Zr₃Au₆Fe₂Co (C2/m) by PET-OMat-S (machine-learned potential) → VRH shear modulus G 28.67 GPa, modulus of elasticity (Hill average) 79.41 GPa, Voigt-Reuss-Hill Poisson ratio ν_VRH 0.385, polycrystalline longitudinal sound velocity 3.381 km/s, vt (polycrystal) 1.461 km/s, Debye temperature from elastic constants 192.0 K
ordered PbS₀.₂₅Se₀.₅Te₀.₂₅ (R3m) by rev-vdW-DF2 (remark: without LO-TO splitting) → maximum zone-center phonon frequency (no LO-TO splitting) 214 cm-1
WMo₂S₆ (Cm), two-dimensional (2D) nanosheet, 2 layers thick by SevenNet-l3i5+D3(BJ) (machine-learned potential) → cleavage energy Ecl 0.56 J m⁻²
Ba₄SrH₄(CN₂)₃ (Pba2) by r2SCAN → net magnetization 0.00 μB per atom
Cr₂AlB₆ (P6/mmm) by r2SCAN → formation enthalpy -0.25 eV per atom
ordered Mg₀.₇₅Hg₀.₂₅Te (P-43m) by r2SCAN+rVV10 → electron band mass 0.18 m_e
CsTlAg₂Br₆ (R3) by r2SCAN+rVV10 → conduction-band density-of-states effective mass 0.45 m_e, electron effective density of states (Nc) at 300 K 7.5e+18 cm^-3, energy separation between the two lowest conduction bands 2.42 eV, hole effective mass mp* 1.4 m_e, effective hole mass for density of states calculations 4.3 m_e, VB effective density of states at 300 K 2.2e+20 cm^-3
Na₂W₄O₁₃ (C2/m) by HSE06 → calculated Eg^dir 3.34 eV, calculated fundamental gap including spin–orbit effects 2.54 eV, calculated min. direct gap (incl. SOC) 3.33 eV [lab value: Na2W4O13 (P-1): band gap 3.1 eV]
CePaN₂Te (I4mm) by r2SCAN → modulus of elasticity in shear 34.8 GPa, Young modulus 91.4 GPa, Poisson ratio 0.32, density 8.48 g/cm³, bulk modulus under hydrostatic loading 78.7 GPa, A^U 5.0
Mg(HSeO3)2 (P21/c), electrons by r2SCAN + SOC → 900 K Seebeck coefficient when doped to 1e+18 carriers per cubic centimeter -739 μV K⁻¹, 900 K Seebeck coefficient when doped to 1e+19 carriers per cubic centimeter -541 μV K⁻¹, 900 K Seebeck coefficient when doped to 1e+20 carriers per cubic centimeter -345 μV K⁻¹, 900 K Seebeck coefficient when doped to 1e+21 carriers per cubic centimeter -163 μV K⁻¹
KPbBiCl₆ (P-31c) by r2SCAN+rVV10 → electric field gradient Vzz at Bi 2.63 ×10²¹ V/m², quadrupole asymmetry parameter for bismuth 0.00, Bi quadrupolar coupling constant CQ (absolute value) 26.8 MHz, highest NQR transition frequency for Bi 4.47 MHz, electric field gradient Vzz at Cl -7.45 ×10²¹ V/m², quadrupole asymmetry parameter for chlorine 0.96
(1 1 0) CsPSSe₂ surface (Immm), 5.7-Å-thick slab by PBEsol → surface electron affinity (EA) 3.40 eV
fcc Pt(100)/rhombohedral Ni₃S₂(10-11) stack by r2SCAN+rVV10 → interface separation energy 2.76 J m⁻², shortest interfacial contact distance 2.38 Å, work function of Pt minus that of Ni₃S₂ 1.08 eV
Cu₂ZrSn₂S₅ (C2/m) by r2SCAN → Zr quadrupolar coupling constant CQ (absolute value) 24.8 MHz, highest NQR transition frequency for Zr 7.31 MHz, electric field gradient Vzz at Sn 2.90 ×10²¹ V/m², quadrupole asymmetry parameter for tin 0.27
Ba2Ag4InSn3 (C222) by r2SCAN → unit cell dimension a 6.822 Å, unit-cell parameter b 6.838 Å, c lattice constant 11.50 Å
RhIn₆ (P4/mmm) by SevenNet-0 (machine-learned potential) (remark: doubtful: it relaxed to a cell whose proportions differ from the given one's by over 8%; without LO-TO splitting) → maximum zone-center phonon frequency (no LO-TO splitting) 157 cm-1
PdGaO₂ (R-3m) by PBEsol+DMFT → largest screened d-shell local moment in the paramagnetic phase 0.085 μ_B, largest unscreened (instantaneous) d-shell local moment 0.884 μ_B, quasiparticle mass enhancement factor m*/mb 1.281
Sc₃GeTe₂ (C2/c) by r2SCAN → elastic modulus c44 57.9 GPa, elastic modulus c55 55.9 GPa, elastic modulus c66 43.8 GPa, elastic modulus c15 -10.1 GPa, elastic modulus c25 15.9 GPa, elastic modulus c35 1.3 GPa
Cu16Ga15AlTe16S16 (P1) by r2SCANh → net magnetization 0.00 μB per atom
non-crystalline (SiO₂)₀.₇₁₈(La₂O₃)₀.₁₇₃(Al₂O₃)₀.₁₀₉ by r2SCAN (remark: a learned potential made the glass) → formation energy per atom -3.176 eV per atom
Na2Cd(SO4)2 (C2/c) by HSE06 → calculated E_gap 6.00 eV
Hf3PdAl3Ge2 (P-62m) by r2SCAN → bare conduction-electron plasma energy Ep 2.83 eV, lowest principal unscreened plasma frequency 2.13 eV, lowest-energy plasmon 18.09 eV, solar energy absorption of an opaque layer 45 %, visible light transmission (VLT) through a 10 nm film 19 %, width of the energy range where the principal components of Re ε differ in sign 0.00 eV
SrGaH₅ (Pnma), for T = 300 K by r2SCAN → 3rd-order/2nd-order force ratio in percent for thermal displacements with classical statistics 22
AgAsSe (P21), (100) surface, ending in Ag over As by r2SCAN → outward relaxation of surface Ag atoms relative to the slab center -1.81 Å
Rb₂ZnBr₄ (P2₁/c) by r2SCAN+rVV10 → formation energy relative to the convex hull 0.0 meV per atom, E_coh per atom 2.95 eV per atom, density 3.89 g/cm³
Cu₃SnS₄ (P-43m) by r2SCAN → elastic modulus c11 104 GPa, elastic modulus c12 69.3 GPa, elastic modulus c44 41.9 GPa
NiAlSn (F-43m), on the lattice of NiAlGe by LDA → electronic density of states near the Fermi level (within about 0.2 eV) 0.286 states/eV per atom, average vF 10.48 10⁵ m/s, max. atomic spin moment ms 0.000 μ_B
V₆CrRu (Cmmm) by r2SCAN → elastic modulus c11 364 GPa, elastic modulus c12 155 GPa, elastic modulus c13 160 GPa, elastic modulus c22 279 GPa, elastic modulus c23 234 GPa, elastic modulus c33 287 GPa
olivine-type Mg₂SiSe₄, antisite Si on the Se sublattice, Wyckoff position 8d at (0.17, 0.52, 0.25) by r2SCAN with HSE06 band edges (remark: further charges may be stable) → ZPL (e⁻ capture at q = +1) 1.64 eV, Franck–Condon shift for electron capture at charge +1 0.57 eV, mean phonon energy Eph for capture of an electron by the +1 charge state 32 meV, lower bound on the Huang–Rhys factor S for electron capture in charge state +1 18.0, classical electron capture barrier ΔEb (initial charge +1) 0.50 eV, Eem (radiative e⁻ capture, initial charge +1) 1.07 eV
V₆CSe₂ (C2/m) by PBEsol → formation enthalpy -0.46 eV per atom
Cu3NiO(PO4)2 (P21/c) by r2SCAN+U → net magnetization 0.00 μB per atom
I4/mmm WSi2(110) on P63/mmc Na3As(0001) by r2SCAN+rVV10 → shortest interfacial contact distance 2.51 Å, interface dipole potential step ΔV 2.39 eV